DFT results

Task: estimate the LAK result for WNiBa$_{2}$O$_{6}$ (Fm$\bar{3}$m).
Answer: unit cell volume 543.2 Å³ and number of formula units Z 4

Q: What does PBEsol give for Sc$_{3}$SiCP$_{2}$N (Pm)?
A: The unit cell volume is 122.7 Å³ and the number of atoms in the cell is 8.